[DFT-r2SCAN] PrAl2Si2 (P-3m1, #164): plasma frequency = 4.5 eV, root-mean-square Fermi velocity = 0.70 ×10⁶ m/s, total density of states at EF (spin up + spin down) = 0.34 per eV per atom, electron–phonon mass-enhancement parameter λ = 0.30, transport EPC parameter = 0.33, phonon energy at which the cumulative transport electron-phonon coupling reaches half its total = 19 meV
[DFT-r2SCAN] NaCl-type ThAs: plasma frequency = 5.4 eV, root-mean-square Fermi velocity = 0.63 ×10⁶ m/s, total density of states at EF (spin up + spin down) = 0.75 per eV per atom, electron–phonon mass-enhancement parameter λ = 0.40, transport EPC parameter = 0.48, phonon energy at which the cumulative transport electron-phonon coupling reaches half its total = 11 meV
[DFT-r2SCAN] Ti8ON4 (P-4m2): plasma frequency = 2.9 eV, root-mean-square Fermi velocity = 0.25 ×10⁶ m/s, total density of states at EF (spin up + spin down) = 0.60 per eV per atom, electron–phonon mass-enhancement parameter λ = 0.68, transport EPC parameter = 0.71, phonon energy at which the cumulative transport electron-phonon coupling reaches half its total = 26 meV
[DFT-r2SCAN] CoPtO2 (R-3m): plasma frequency = 4.8 eV, root-mean-square Fermi velocity = 1.05 ×10⁶ m/s, total density of states at EF (spin up + spin down) = 0.08 per eV per atom, electron–phonon mass-enhancement parameter λ = 0.07, transport EPC parameter = 0.08, phonon energy at which the cumulative transport electron-phonon coupling reaches half its total = 15 meV
[DFT-r2SCAN] BaPd (Cmcm): plasma energy ħω_p along a = 1.3 eV, ħω_p,b = 1.4 eV, ωp (E ∥ c) = 2.0 eV
[PBEsol with spin–orbit coupling] YHg3 (P63/mmc, #194): plasma energy ħω_p along a = 4.9 eV, ωp (E ∥ c) = 4.7 eV
[DFT-r2SCAN] Zr5CuBi3 (P63/mcm, #193): plasma energy ħω_p along a = 2.1 eV, ωp (E ∥ c) = 3.9 eV
[DFT-r2SCAN] ZrNiP2 (P4/nmm, #129): plasma frequency = 3.9 eV, root-mean-square Fermi velocity = 0.60 ×10⁶ m/s, total density of states at EF (spin up + spin down) = 0.24 per eV per atom, electron–phonon mass-enhancement parameter λ = 0.33, transport EPC parameter = 0.38, phonon energy at which the cumulative transport electron-phonon coupling reaches half its total = 20 meV
[DFT-r2SCAN] C15 LaPt2 (Fd-3m, #227): plasma frequency = 3.1 eV, root-mean-square Fermi velocity = 0.50 ×10⁶ m/s, total density of states at EF (spin up + spin down) = 0.30 per eV per atom, electron–phonon mass-enhancement parameter λ = 0.22, transport EPC parameter = 0.22, phonon energy at which the cumulative transport electron-phonon coupling reaches half its total = 8.5 meV
[DFT-r2SCAN] TiTe2 (R-3m, #166): plasma frequency = 2.4 eV, root-mean-square Fermi velocity = 0.39 ×10⁶ m/s, logarithmic average phonon frequency ω_log = 13 meV, α²F(ω)/ω-weighted RMS phonon energy = 16 meV, EPC constant λ × second moment of the phonon energy ⟨ω²⟩ = 84 meV², phonon energy at which the cumulative electron-phonon coupling λ(ω) reaches half its total = 14 meV
[DFT-PBEsol] EuPdTl2 (Cmcm, #63): ωp for majority-spin electrons = 2.5 eV, majority-spin DOS at EF = 0.43 per eV per atom, e–ph coupling parameter λ_maj of majority-spin electrons = 0.28, majority-spin transport electron-phonon coupling constant = 0.31, ħω_p (minority spin) = 3.2 eV, minority-spin density of states at the Fermi level = 0.22 per eV per atom
[DFT-r2SCAN] Mg2AgAu4Zn (P4/mmm, #123): plasma frequency = 8.1 eV, root-mean-square Fermi velocity = 1.30 ×10⁶ m/s, total density of states at EF (spin up + spin down) = 0.25 per eV per atom, electron–phonon mass-enhancement parameter λ = 0.38, transport EPC parameter = 0.39, phonon energy at which the cumulative transport electron-phonon coupling reaches half its total = 6.9 meV